We ran revTPSS on Al6Rh4ReMn (I4/mmm) (remark: another spin order may be lower) and found that its magnetic moment per formula unit is 3.10 μB.
We ran r²SCAN on TiThSc3CN4 (C2/m) and found that its net magnetic moment is 0.00 μB per formula unit.
When FeCdBiO4 (Cmcm) is calculated with r2SCAN+U, the total magnetic moment per formula unit is 0.00 μB.
We ran r²SCAN on Ni3Fe2Mn5 (P4/mmm) (remark: doubtful: it relaxed to a cell whose proportions differ from the given one's by over 8%; another spin order may be lower) and found that its magnetic moment per formula unit is 26.62 μB.
We ran rVV10 on α-manganese(II) molybdate (remark: in its own antiferromagnetic order) and found that its total magnetic moment is 0.00 μB/formula unit.
When Lu2Co7Pd5 (I4/mmm) is calculated with r²SCAN (remark: the magnetic order is undecided), the total magnetic moment is 13.26 μB per formula unit.
We ran r2SCAN+rVV10 on CeSnOSe2 (P4/nmm) and found that its magnetic moment is 0.58 μB per formula unit.
When K7AsS2 (I4/mmm) is calculated with HSE06+D3, the net magnetic moment is 0.00 μB per formula unit.
When CuBaF6 (R-3m) is calculated with r²SCAN, the net magnetisation per formula unit is 1.00 Bohr magnetons.
We ran r²SCAN on purple tungsten oxide (W18O49) (P2/m) and found that its magnetic moment is 0.00 μB/formula unit.
We ran r²SCAN on RuLu2O6 (I41/acd) and found that its net magnetic moment is 0.00 μB per formula unit.
When Re2SbO6 (C2/c) is calculated with r²SCAN, the total spin moment is 0.00 μB/formula unit.